According to GAM, YCu4Zn2 (I4/mmm) has a volume of the unit cell of 220.1 Å³ and a number of formula units Z of 2.

At the r2SCAN level, LiCu2BP2O8(OH)2 (P212121) shows a cell volume V of 736.6 Å³ and a number of atoms in the cell of 72.

At the r2SCAN level, Li2HfO3 (C2/m) shows a unit cell volume of 243.2 Å³, a number of formula units Z of 4 and a volume per atom of 10.13 Å³.

At the MACE-MPA-0 (machine-learned potential) level, beryllium sulfate (F-43m) shows a volume of the unit cell (24 atoms) of 360.2 Å³.